{"compound": "Rb2Te2", "space_group": "Pbam, No. 55", "method": "r2SCAN+rVV10", "11 component of the elastic stiffness tensor in Voigt notation [GPa]": 25.7, "12 component of the elastic stiffness tensor in Voigt notation [GPa]": 9.4, "13 component of the elastic stiffness tensor in Voigt notation [GPa]": 10.9, "22 component of the elastic stiffness tensor in Voigt notation [GPa]": 29.9, "23 component of the elastic stiffness tensor in Voigt notation [GPa]": 11.9, "33 component of the elastic stiffness tensor in Voigt notation [GPa]": 37.6}
{"compound": "Y5Pd4In", "space_group": "P4/mmm", "method": "r2SCAN", "11 component of the elastic stiffness tensor in Voigt notation [GPa]": 134, "12 component of the elastic stiffness tensor in Voigt notation [GPa]": 63.9, "13 component of the elastic stiffness tensor in Voigt notation [GPa]": 67.3, "33 component of the elastic stiffness tensor in Voigt notation [GPa]": 125, "44 component of the elastic stiffness tensor in Voigt notation [GPa]": 32.9, "66 component of the elastic stiffness tensor in Voigt notation [GPa]": 31.6}
{"compound": "Br4Cl2Cs2Te", "space_group": "I4/mmm, No. 139", "method": "r2SCAN+rVV10", "11 component of the elastic stiffness tensor in Voigt notation [GPa]": 29.1, "12 component of the elastic stiffness tensor in Voigt notation [GPa]": 6.9, "13 component of the elastic stiffness tensor in Voigt notation [GPa]": 10.6, "33 component of the elastic stiffness tensor in Voigt notation [GPa]": 23.3, "44 component of the elastic stiffness tensor in Voigt notation [GPa]": 10.7, "66 component of the elastic stiffness tensor in Voigt notation [GPa]": 5.7}
{"compound": "Au4Ba3", "space_group": "Immm, No. 71", "method": "r2SCAN", "11 component of the elastic stiffness tensor in Voigt notation [GPa]": 55.4, "12 component of the elastic stiffness tensor in Voigt notation [GPa]": 30.3, "13 component of the elastic stiffness tensor in Voigt notation [GPa]": 22.6, "22 component of the elastic stiffness tensor in Voigt notation [GPa]": 60.2, "23 component of the elastic stiffness tensor in Voigt notation [GPa]": 29.7, "33 component of the elastic stiffness tensor in Voigt notation [GPa]": 60.0}
{"compound": "O7PVZn2", "space_group": "Cm, No. 8", "method": "r2SCAN", "44 component of the elastic stiffness tensor in Voigt notation [GPa]": 59.5, "55 component of the elastic stiffness tensor in Voigt notation [GPa]": 44.0, "66 component of the elastic stiffness tensor in Voigt notation [GPa]": 19.9, "15 component of the elastic stiffness tensor in Voigt notation [GPa]": 34.7, "25 component of the elastic stiffness tensor in Voigt notation [GPa]": 13.2, "35 component of the elastic stiffness tensor in Voigt notation [GPa]": 11.8}
{"compound": "CFe2Nd2Si2", "space_group": "C2/m, No. 12", "method": "r2SCAN", "44 component of the elastic stiffness tensor in Voigt notation [GPa]": 81.5, "55 component of the elastic stiffness tensor in Voigt notation [GPa]": 47.3, "66 component of the elastic stiffness tensor in Voigt notation [GPa]": 68.5, "15 component of the elastic stiffness tensor in Voigt notation [GPa]": 2.6, "25 component of the elastic stiffness tensor in Voigt notation [GPa]": 0.3, "35 component of the elastic stiffness tensor in Voigt notation [GPa]": -36.1}
{"compound": "SSe3V2", "space_group": "P-6m2, No. 187", "method": "r2SCAN+rVV10", "11 component of the elastic stiffness tensor in Voigt notation [GPa]": 150, "12 component of the elastic stiffness tensor in Voigt notation [GPa]": 46.6, "13 component of the elastic stiffness tensor in Voigt notation [GPa]": 12.1, "33 component of the elastic stiffness tensor in Voigt notation [GPa]": 43.0, "44 component of the elastic stiffness tensor in Voigt notation [GPa]": 9.8}
{"compound": "Co2HfTa3", "space_group": "Fmm2, No. 42", "method": "r2SCAN", "44 component of the elastic stiffness tensor in Voigt notation [GPa]": 48.4, "55 component of the elastic stiffness tensor in Voigt notation [GPa]": 53.8, "66 component of the elastic stiffness tensor in Voigt notation [GPa]": 66.4}
{"compound": "SiCH2Cl3", "space_group": "P21/c, No. 14", "method": "r2SCAN+rVV10", "46 component of the elastic stiffness tensor in Voigt notation [GPa]": 1.0}
{"compound": "Ca3Fe2Cu2As4", "space_group": "P2/c", "method": "r2SCAN", "11 component of the elastic stiffness tensor in Voigt notation [GPa]": 110, "12 component of the elastic stiffness tensor in Voigt notation [GPa]": 34.5, "13 component of the elastic stiffness tensor in Voigt notation [GPa]": 36.2, "22 component of the elastic stiffness tensor in Voigt notation [GPa]": 148, "23 component of the elastic stiffness tensor in Voigt notation [GPa]": 51.1, "33 component of the elastic stiffness tensor in Voigt notation [GPa]": 146}
{"compound": "In12La4Ru", "space_group": "Im-3m, No. 229", "method": "r2SCAN", "11 component of the elastic stiffness tensor in Voigt notation [GPa]": 112, "12 component of the elastic stiffness tensor in Voigt notation [GPa]": 40.5, "44 component of the elastic stiffness tensor in Voigt notation [GPa]": 33.8}
{"compound": "Al4LaZn2", "space_group": "Cmmm, No. 65", "method": "r2SCAN", "11 component of the elastic stiffness tensor in Voigt notation [GPa]": 116, "12 component of the elastic stiffness tensor in Voigt notation [GPa]": 71.4, "13 component of the elastic stiffness tensor in Voigt notation [GPa]": 50.8, "22 component of the elastic stiffness tensor in Voigt notation [GPa]": 115, "23 component of the elastic stiffness tensor in Voigt notation [GPa]": 66.8, "33 component of the elastic stiffness tensor in Voigt notation [GPa]": 117}
{"compound": "CoPW", "space_group": "Pnma, No. 62", "method": "r2SCAN", "44 component of the elastic stiffness tensor in Voigt notation [GPa]": 127, "55 component of the elastic stiffness tensor in Voigt notation [GPa]": 141, "66 component of the elastic stiffness tensor in Voigt notation [GPa]": 158}
{"compound": "AlCr2VO6", "space_group": "R3", "method": "r2SCAN+U and HSE06", "11 component of the elastic stiffness tensor in Voigt notation [GPa]": 397, "12 component of the elastic stiffness tensor in Voigt notation [GPa]": 154, "13 component of the elastic stiffness tensor in Voigt notation [GPa]": 160, "33 component of the elastic stiffness tensor in Voigt notation [GPa]": 385, "44 component of the elastic stiffness tensor in Voigt notation [GPa]": 130, "14 component of the elastic stiffness tensor in Voigt notation [GPa]": -4.2}